First-principles data

1. OsSnO [Pmn21]: GGA-PBE (remark: doubtful: it relaxed to a cell whose proportions differ from the given one's by over 8%) volume of the conventional unit cell (Z = 2) 102.2 Å³
2. Ba2Co5Si4 [Cmce]: GGA-PBE unit cell volume 736.6 Å³, number of formula units Z 4, volume per atom 16.74 Å³